## Mg-Ir-Al compound MgIr₄Al₃ [Im3̄m, No. 229]
PBEsol, harmonic, at constant volume results
PBEsol harmonic phonon heat capacity CV at 298 K: 176.8 J/(mol K)

## Lu-Au-Al compound LuAuAl [P6̄2m, No. 189], element: Au
PBEsol, harmonic, at constant volume results
PBEsol harmonic phonon heat capacity CV at 298 K: 71.1 J/(mol K)

## B₂CPt₂Th [I4/mmm, No. 139]
PBEsol, harmonic, at constant volume results
PBEsol harmonic phonon heat capacity CV at 298 K: 119.4 J/(mol K)

## lithium rhodium selenide LiRhSe₂ [P3̄m1, No. 164]
PBEsol, harmonic, at constant volume results
PBEsol harmonic phonon heat capacity CV at 298 K: 92.4 J/(mol K)

## cesium potassium zinc arsenide CsK₂Zn₃As₃ [P6̄2m, No. 189], element: K
PBEsol, harmonic, at constant volume results
PBEsol harmonic phonon heat capacity CV at 298 K: 216.0 J/(mol K)

## scandium cadmium oxide Sc₃CdO [Pm3̄m, No. 221], element: Cd
PBEsol, harmonic, at constant volume results
PBEsol harmonic phonon heat capacity CV at 298 K: 110.5 J/(mol K)

## PdPtP4 [P21/c]
PBEsol, harmonic, at constant volume results
PBEsol harmonic phonon heat capacity CV at 298 K: 124.8 J/(mol K)

## F₃Li₄O₂ [R3̄m, No. 166]
PBEsol, harmonic, at constant volume results
PBEsol harmonic phonon heat capacity CV at 298 K: 180.0 J/(mol K)

## magnesium carbodiimide (MgCN2) [R3̄m, No. 166]
PBEsol, harmonic, at constant volume results
PBEsol harmonic phonon heat capacity CV at 298 K: 64.8 J/(mol K)

## potassium neodymium copper sulfide KNd₂CuS₄ [Cmcm, No. 63]
PBEsol, harmonic, at constant volume results
PBEsol harmonic phonon heat capacity CV at 298 K: 187.2 J/(mol K)

## CsZnSb [P63/mmc], element: Cs
PBEsol, harmonic, at constant volume results
PBEsol harmonic phonon heat capacity CV at 298 K: 73.2 J/(mol K)

## barium yttrium oxide (BaY2O4) [Fd3̄m, No. 227]
PBEsol, harmonic, at constant volume results
PBEsol harmonic phonon heat capacity CV at 298 K: 147.7 J/(mol K)

## B₂C₂Y [P4/mbm, No. 127]
PBEsol, harmonic, at constant volume results
PBEsol harmonic phonon heat capacity CV at 298 K: 70.5 J/(mol K)

## thallium barium oxide Tl₂Ba₂O₃ [I2₁3, No. 199]
PBEsol, harmonic, at constant volume results
PBEsol harmonic phonon heat capacity CV at 298 K: 163.1 J/(mol K)

## Lu2SnC [P63/mmc], element: Sn
PBEsol, harmonic, at constant volume results
PBEsol harmonic phonon heat capacity CV at 298 K: 90.0 J/(mol K)

## SrP2N4 [Ama2]
PBEsol, harmonic, at constant volume results
PBEsol harmonic phonon heat capacity CV at 298 K: 107.1 J/(mol K)

## calcium thorium technetium hydride CaThTcH₆ [F4̄3m, No. 216]
PBEsol, harmonic, at constant volume results
PBEsol harmonic phonon heat capacity CV at 298 K: 115.2 J/(mol K)

## lithium hexafluorophosphate (LiPF6) [R3̄, No. 148]
PBEsol, harmonic, at constant volume results
PBEsol harmonic phonon heat capacity CV at 298 K: 144.8 J/(mol K)

## thorium technetium silicide ThTc₂Si₂ [I4/mmm, No. 139], element: Tc
PBEsol, harmonic, at constant volume results
PBEsol harmonic phonon heat capacity CV at 298 K: 111.5 J/(mol K)

## calcium actinium phosphide CaAc₂P₂ [P4/nmm, No. 129]
PBEsol, harmonic, at constant volume results
PBEsol harmonic phonon heat capacity CV at 298 K: 119.0 J/(mol K)